C4Ta2WZr (C2/m); PBEsol; unit cell volume: 177.8 Å³; number of atoms in the cell: 16
InLiSe2 (Pna21); r2SCAN; cell volume (16 atoms): 422.7 Å³; volume per atom: 26.42 Å³
MgThN2 (R-3m); r2SCAN; unit cell volume (hexagonal axes, 12 atoms): 177.5 Å³
As2Se4Sr (P1); MACE-MPA-0 (machine-learned potential); unit cell volume: 209.6 Å³; number of formula units Z: 1; volume per atom: 29.94 Å³
N2Ta3Zr (Pc); r2SCAN; unit-cell volume: 166.1 Å³; number of formula units Z: 2
cubic perovskite CaO3Sn; PBEsol; unit cell volume: 65.12 Å³; number of atoms in the cell: 5
Bi14O16(SO2)(SO4)4 (C2); r2SCAN; cell volume (Z = 2): 1635 Å³
Ti2CSb (P63/mmc); OFR2; unit cell volume: 118.0 Å³; number of atoms in the cell: 8; volume per atom: 14.75 Å³
Nb2B3 (Cmcm); r2SCAN; unit cell volume (20 atoms): 201.6 Å³
ClLa3O3 (R-3); r2SCAN; conventional cell volume (hexagonal axes): 913.5 Å³; number of atoms in the cell: 42
AuO2Rh (P63/mmc); LDA; unit-cell volume (Z = 2): 97.27 Å³
rock-salt AsIn (Fm-3m); GFN1-xTB (tight binding); volume of the conventional unit cell (Z = 4): 156.0 Å³
Ga2O3 (Pbcn); LDA; unit-cell volume: 186.2 Å³; number of formula units Z: 4
Ga4C2SSe (I-4); PET-OMat-S+D3(BJ) (machine-learned potential); unit cell volume (16 atoms): 262.0 Å³
ordered Hf0.75Ti0.25O2 (Cmmm); RPBE; unit cell volume (24 atoms): 260.3 Å³; volume per atom: 10.85 Å³
SeZn (P42/mnm); SevenNet-0 (machine-learned potential); unit cell volume (Z = 4): 199.2 Å³
CdMgTe4Zn2 (P-42m); PET-OMAD-S (machine-learned potential); unit cell volume: 246.3 Å³; number of formula units Z: 1
IrNbSi (Pnma); PBEsol; unit cell volume (12 atoms): 175.5 Å³
BMn3 (Pnma); PBEsol; cell volume: 147.7 Å³; number of formula units Z: 4; volume per atom: 9.234 Å³
Cd2Pb4S3SeTe2 (Cm); r2SCAN; cell volume: 659.5 Å³; number of formula units Z: 2
Co4Ge2Si2Zr3 (Immm); r2SCAN; volume of the unit cell: 319.4 Å³; number of formula units Z: 2
CoGeNi2PtSi (P4mm); LDA; unit-cell volume: 71.88 Å³; number of formula units Z: 1
Heusler InMnNi2; r2SCAN; volume of the unit cell: 218.9 Å³; number of atoms in the cell: 16; volume per atom: 13.68 Å³
Pb3Si (P-6m2); r2SCAN; conventional cell volume: 230.5 Å³; number of formula units Z: 2; volume per atom: 28.81 Å³